{"compound": "Ca4 O6 Ru1", "space_group": "R-3c, #167", "method": "DFT (r2SCAN)", "net magnetization [μ_B/atom]": 0.00}
{"compound": "Cu3 S1 Ta1 Te3", "space_group": "R3m, #160", "method": "hybrid DFT (HSE06)", "computed energy gap [eV]": 1.67}
{"compound": "Mo2 S6 Ti1", "space_group": "P-31m, #162", "system": "in the unit cell of Hf2TiS6", "method": "PBEsol+SOC", "computed energy gap [eV]": 0.00}
{"compound": "Sn3Pt gate on ZrO2", "method": "DFT (r2SCAN)", "remark": "a learned potential made the glass", "electrode work function (WF) after interface cleavage [eV]": 4.265, "unrelaxed interfacial separation energy per unit area [J/m^2]": 0.445}